DFT results

Compound, Symmetry, Theory, Average interband ε₂ between 800 and 2500 nm
Y₃Zn₂Al intermetallic, P-3m1, r²SCAN, 16
LaMg₂Ga₆ intermetallic, Immm, r²SCAN, 32
yttrium nickel phosphide (YNi₃P₂), C2/m, r²SCAN, 33
NbZnGa intermetallic, Amm2, r²SCAN, 37